Pt4TeSe3 (Cm) by vdW-DF3-opt2 -> unit cell volume (16 atoms) 328.6 Å³
V2ClI5 (Amm2, #38) by r2SCAN+rVV10 -> volume of the unit cell 536.0 Å³, number of formula units Z 2
ZnCdSe2 (Cmmm) by DFT-HSE06 -> unit cell volume 437.4 Å³, number of formula units Z 4, volume per atom 27.34 Å³
Bi2Sr6PS (P21/c, #14) by r2SCAN+rVV10 -> unit cell volume 718.6 Å³, number of formula units Z 2